- Hf6NiSb2 [P-62m]: optB86b-vdW (remark: doubtful: it includes the strain energy of another functional's geometry) formation enthalpy -0.50 eV per atom
- BaNiSi [Cmce]: PBEsol formation enthalpy -0.51 eV per atom